K3BiCl6 [#84]
functional: r2SCAN+rVV10
cell volume V: 578.6 Å³
number of formula units Z: 2
volume per atom: 28.93 Å³

BaP2O6 [#162]
functional: r2SCAN+D4
cell volume V (9 atoms): 105.2 Å³
volume per atom: 11.69 Å³

NaBa2InO2(O2)2 [#5]
functional: r²SCAN
cell volume V: 303.4 Å³
number of formula units Z: 2

FeCoAlSi [#216]
functional: r²SCAN
cell volume V (Z = 4): 171.0 Å³